DFT results

compound, space group, system, measured, method, result
Ba4EuPt3O12, C2/m, -, -, r²SCAN, DOS at the Fermi level (SOC included) 0.31 per eV per atom
Mg3TiPd12 intermetallic, P4/mmm, -, -, r²SCAN, Re(ε) at 633 nm -7.9; absorptive part ε_2 of the complex permittivity for 633 nm light 25
YHgIn2 intermetallic, P4/mmm, -, -, r²SCAN, ⟨ε_2^inter⟩ (800–2500 nm) 51
WNi4, I4/m, "(101) surface, 11.9 Å film", -, HSE06, electron work function 4.7 eV
PtCoO2 (01-12) (R-3m)/TiSi2 (001) (Cmcm), -, -, -, r²SCAN+rVV10, ideal work of separation 2.78 J m⁻²; shortest interatomic distance across the interface 1.72 Å; contact potential across the interface 0.397 eV
Ir4Ag3 intermetallic, I4/mmm, -, -, HSE06, theoretical band gap 0.0 eV
Y4Ag3Ga intermetallic, R-3m, -, -, r²SCAN, bare plasma frequency ω_pl 3.81 eV; rms electron group velocity at E_F 4.31 ×10⁵ m/s; resistivity–mean free path product (ρλ) 15.8 ×10⁻¹⁶ Ω m²; minimum unscreened plasma frequency 3.76 eV; maximum Drude plasma frequency 3.90 eV; ρ_0λ along the best axis 15.3 ×10⁻¹⁶ Ω m²
pseudobrookite-type Sc2TiO5, -, conduction-band electrons, -, HSE06 + SOC, thermoelectric power (TEP) at 900 K with doping of 1e+18 per cubic centimetre -856 uV/K; thermoelectric power (TEP) at 900 K with doping of 1e+19 per cubic centimetre -657 uV/K; thermoelectric power (TEP) at 900 K with doping of 1e+20 per cubic centimetre -459 uV/K; thermoelectric power (TEP) at 900 K with doping of 1e+21 per cubic centimetre -259 uV/K
uranium dioxide, Fm-3m, -, density 10.9 g/cm³ (theoretical density), r²SCAN+U, E_hull 14 meV atom⁻¹; mass per unit volume 10.86 g/cc
"Ga0.5625In0.4375As/In0.25Ga0.75As0.5Sb0.5 heterojunction, coherently strained to (001)-oriented In0.5Al0.5As", -, -, -, HSE06 + SOC, ΔE_c (In0.25Ga0.75As0.5Sb0.5 relative to Ga0.5625In0.4375As) 0.344 eV; ΔE_v (Ga0.5625In0.4375As relative to In0.25Ga0.75As0.5Sb0.5) -0.457 eV; theoretical bandgap of Ga0.5625In0.4375As 0.645 eV; theoretical bandgap of In0.25Ga0.75As0.5Sb0.5 0.531 eV
Sc4IrCu2Al intermetallic, R-3m, -, -, r²SCAN, ⟨q_Bader⟩(Sc) 1.50 e; ⟨q_Bader⟩(Ir) -2.52 e; ⟨q_Bader⟩(Cu) -1.18 e; ⟨q_Bader⟩(Al) -1.09 e
barium silver fluoride (Ba2AgF8), Immm, -, -, HSE06, theoretical E_g (direct) 3.14 eV
erbium iron germanide (ErFe4Ge2), P42/mnm, -, -, r²SCAN, 4p-projected electron count per Ge site in the occupied bands 3.3; centroid of the occupied Ge 4p PDOS (E_F = 0) -3.59 eV
YZrInAl intermetallic, P4mm, -, -, HSE06, cell volume per atom 23 Å^3/atom
Ba3BiBO3, P63/mmc, -, -, r²SCAN's bands fitted to HSE06's (with spin-orbit coupling), E_g of the adopted band structure in HSE06 with spin-orbit interaction 1.92 eV
calcium tin selenide (CaSn3Se4), Pm-3m, -, -, r²SCAN+rVV10, magnetic moment per atom 0.0 μB per atom